DFT results

| formula | space group | case | theory | result |
|---|---|---|---|---|
| TiCoBi | F-43m | - | r2SCAN | isochoric specific heat at 298 K 0.220 J/(g K) |
| orthorhombic Mg2SiO4(010)/SiO2(001) (P4_12_12) interface | - | - | r²SCAN+rVV10 with HSE06 band edges | conduction offset (film less substrate) 0.770 eV |
| ScPd8Sb2 | Immm | - | r2SCAN | volume 16.8 Å³/atom |
| Ta-Ni-Ga compound TaNiGa | No. 189 | (0001) biaxial strain, ε = -1% | PET-OMat-S (machine-learned potential) | volume 14.3 Å³/atom |